Simulation summary

| formula | theory | result |
|---|---|---|
| Cd-doped Ga28In8N36 layer with a thickness of 10 nm | VASP (HSE06 on PBE+U geometries) | log10 of the SRH lifetime -4.45 s; log10 of the internal quantum efficiency at 10 A/cm² 1.93 % |
| Ba in 10 nm of Al9Ga11In16N36 | HSE06 multiphonon and radiative capture coefficients in Shockley-Read-Hall statistics | log10 of the SRH lifetime -8.26 s |
| Hg in a 750 nm thick Ga21In15N36 layer doped to 3.5 × 10¹⁷ cm⁻³ | HSE06 multiphonon and radiative capture in SRH statistics | log10 of the SRH lifetime -5.96 s |
| Hg–O in 800 nm of Ga20In16N36, doped to 4e17 cm⁻³ | VASP (PBE+U) | log10 of the SRH lifetime -4.28 s; open-circuit voltage 1.44 V; solar efficiency 20.8 %; log10 of the dark current -28.5 A/cm² |